First-principles data

monoclinic TiTaNb3 in No. 12; DFT-r2SCAN; Nb–Nb nearest-neighbor distance 2.78 Å; nearest-neighbour Ta–Nb distance 2.83 Å; nearest-neighbour Ti–Nb distance 2.86 Å